monoclinic WTeSe (C2/m) (at 300 K) was studied in r2SCAN+rVV10, where its median speed (heat carriers along the best direction) equals 2.2 km/s and its median lifetime (heat carriers along the best direction) equals 21 ps.
Within r2SCAN meta-GGA, orthorhombic BeZn2S3 (Imm2) is found to have a formation energy of -1.1 eV per atom.
orthorhombic CuMgO2 (Cmme) was studied in r2SCAN meta-GGA, where its rms displacement at 298 K (Cu, a) equals 0.068 Å, its rms displacement at 298 K (Cu, b) equals 0.059 Å, its rms displacement at 298 K (Cu, c) equals 0.072 Å, its rms displacement at 298 K (Mg, a) equals 0.071 Å, its rms displacement at 298 K (Mg, b) equals 0.066 Å and its rms displacement at 298 K (Mg, c) equals 0.072 Å.
UCu4Al8 (I4/mmm) was studied in r2SCAN meta-GGA, where its states at Fermi level with spin-orbit coupling equals 0.29 per eV per atom.
monoclinic TiMoAs4 (Cm) was studied in r2SCAN meta-GGA, where its shear modulus equals 95.5 GPa, its Young's modulus equals 229 GPa, its Poisson ratio equals 0.20, its density equals 7.11 g/cm³, its hydrostatic bulk modulus equals 127 GPa and its universal anisotropy index equals 0.24.
Within r2SCAN meta-GGA, anhydrous carnotite (KUVO6) is found to have an energy above hull of 9 meV/atom, a cohesive energy of 6.02 eV/atom, a density of 4.69 g/cm³ and a formation energy with spin-orbit coupling of -2.924 eV/atom.
Within r2SCAN meta-GGA, monoclinic CaMg5Au6 (P2/m) is found to have a permittivity at 633 nm (ε1) of -25 and a permittivity at 633 nm (ε2) of 11.
K3Ac3NpS8 (R-3m) was studied in r2SCAN+rVV10, where its magnetic moment equals 0.0 μB per atom.
Within r2SCAN meta-GGA, tetragonal HfZr2SnO8 (P-42m) (remark: doubtful: two programs disagree under PBEsol) is found to have a hole mass (harmonic mean over directions) of 2.950 m_e.
Within r2SCAN with HSE06 band edges, CdS(10-10) contacted by Zr (remark: this method failed a lab check: a barrier's change between two contacts on one III–V crystal; this method failed a lab check: a barrier's change between two nitrides or other such compounds on Si or Ge) is found to have an electron barrier of 0.0521 eV and a hole barrier of 2.11 eV.
tetragonal RuCu8 (I4/mmm) was studied in WC, where its density of states within about 0.2 eV of the Fermi level equals 0.692 states/eV per atom.
Within r2SCAN+rVV10, a (100)-oriented surface of monoclinic MnW2Se2S4 (Pc) (terminated by Se over Mn and, on the other side, terminated by S over W, S and S) is found to have a mean surface energy of 0.19 J/m², a cleavage energy of 23.6 meV/Å² and a mean tensile surface stress averaged over directions of 0.1 N/m.
Within r2SCAN+rVV10, monoclinic RbTmBr4 (C2/c) (remark: 4f levels left out) is found to have an energy above hull of 48 meV/atom and a density of 3.68 g/cm³.
Within r2SCAN+U+rVV10 shifted to the HSE06 gap, triclinic NaWF6 (P-1) is found to have a refractive index at long wavelengths of 1.56, an electronic permittivity of 2.42, a refractive index at 589 nm of 1.58, a birefringence at long wavelengths of 0.038, a birefringence at 589 nm of 0.041 and an onset of direct absorption at 1 per μm of 3.73 eV.
N on O's site in AuAsOS (P21) (site 2a at 0.3 0.63 0.62) was studied in r2SCAN with HSE06 band edges (remark: further charges may be stable), where its unpaired electrons (charge 0) equals 1 and its unpaired electrons (charge -1) equals 0.00.
Within MACE-MPA-0 (machine-learned potential), trigonal RbCaSbI6 (P312) is found to have a lowest optical phonon at the zone centre (negative if imaginary) of 19.79 cm⁻¹.
Within r2SCAN+rVV10, TiRu2P3 (Pmn21) is found to have a volume of 14 Å³ per atom.
Within r2SCAN with HSE06 band edges, an Al-on-Mg substitution in tetragonal Cu2MgSiS4 (I-42m) (in the growth that favours it most) (remark: further charges may be stable) is found to have a formation energy with Fermi level in mid gap of 1.31 eV.
Within GGA-PBEsol, a (001)-oriented surface of cubic AgS2 (Pa-3) (9.2 Å film) is found to have a density of states within about 0.2 eV of the Fermi level of 0.572 states/eV per atom.
I4/mmm Ba2HfS4(101) on P-1 HfZrO4(110) [baddeleyite (110)] was studied in r2SCAN+rVV10, where its work of separation equals 1.40 J/m², its shortest distance across equals 1.97 Å and its interface dipole equals 0.12 eV.
Within r2SCAN meta-GGA, monoclinic Ti4ZnSn (C2/m) is found to have a states at Fermi level with spin-orbit coupling of 0.49 per eV per atom.
Within HSE06+D3, tetragonal Al2TeSe4 (I4/m) is found to have a magnetic moment of 0.0 μB per atom.
monoclinic BaCoTeO6 (C2) (at 300 K) was studied in r2SCAN+U, where its lattice thermal conductivity equals 6.0 W/(m K), its isotopically pure lattice thermal conductivity equals 6.1 W/(m K), its lattice thermal conductivity in 100 nm grains equals 4.3 W/(m K), its lattice thermal diffusivity equals 2.8 mm²/s, its isochoric heat capacity equals 2.14 MJ/(m³ K) and its heat capacity weighted anharmonic linewidth percent of frequency equals 1.6.
Within r2SCAN meta-GGA, monoclinic Si2SnGe (Cc) (-2% uniaxial strain along [001]) is found to have an energy relative to the unstrained cell of 3.967 meV/atom and a uniaxial stress, positive in tension of -2.648 GPa.